We ran HSE06+D3 on ZrS2I2 in P-1 and found that its cell volume V is 317.5 Å³ and its number of atoms in the cell is 10.

When hcp Hf is calculated with rev-vdW-DF2, the volume of the unit cell is 44.83 Å³ and the number of atoms in the cell is 2.

We ran r²SCAN+U on K2FeGeO4 in I-4 and found that its volume of the conventional unit cell is 243.0 Å³ and its number of atoms in the cell is 16.

When EuPd3B in Pm-3m is calculated with PBEsol, the unit cell volume is 79.24 Å³ and the number of formula units Z is 1.

We ran r2SCAN on V2TcSi in Ama2 and found that its unit cell volume is 206.1 Å³, its number of formula units Z is 4 and its volume per atom is 12.88 Å³.

We ran HSE06 on RbNaSc2S4 in P-6m2 and found that its unit cell volume is 178.3 Å³, its number of formula units Z is 1 and its volume per atom is 22.29 Å³.

We ran PET-OMat-S (machine-learned potential) on Ti2VN3 in I4/mmm and found that its cell volume V (12 atoms) is 112.3 Å³.

We ran PET-OMat-S (machine-learned potential) on InAl2N3 in I-4m2 and found that its unit-cell volume is 147.1 Å³, its number of formula units Z is 2 and its volume per atom is 12.26 Å³.